VCo4Ga3 (Cmmm, no. 65), Cmmm order with 42% unlike pairs | GGA-PBEsol | average volume per atom: 11.5 Å³ per atom
Mn3Ga4 (C2/m) | r²SCAN | average volume per atom: 15.5 Å³ per atom
Hf3CuGa3 (C2/m, no. 12) | r²SCAN | average volume per atom: 17.4 Å³ per atom
InAl4Sb5 (I-4m2, no. 119) | r²SCAN | average volume per atom: 30.5 Å³ per atom
Nb5Ag2 (I4/mmm, no. 139), -1.2% biaxial strain in the (110) plane | GGA-PBEsol | average volume per atom: 17.1 Å³ per atom
ScPd7Te2 (I4/mmm) | r²SCAN | average volume per atom: 18.2 Å³ per atom
Y3C2Cl2 (R-3m, no. 166) | r2SCAN+D4 | average volume per atom: 20.2 Å³ per atom
LaYTeO6 (P212121, no. 19) | r²SCAN | average volume per atom: 14.3 Å³ per atom
monoclinic HfMo2O8 (C2/c, no. 15), +2% biaxial strain in the (001) plane | r2SCAN+rVV10 | average volume per atom: 13.1 Å³ per atom
Sr2PtRhO6 (C2/m) | r²SCAN | average volume per atom: 12.3 Å³ per atom
Mn2SiMoC4 (P3m1, no. 156) | GGA-PBEsol | average volume per atom: 10.8 Å³ per atom
monoclinic Cu2GeS3 (Cc), +1.5% biaxial strain in the (001) plane | r²SCAN | average volume per atom: 18.6 Å³ per atom